First-principles data

1. ZrTa2C (space group Cmmm): SG4 DOS near EF (about ±0.2 eV) 0.486 states/eV per atom, average Fermi velocity 3.725 10⁵ m/s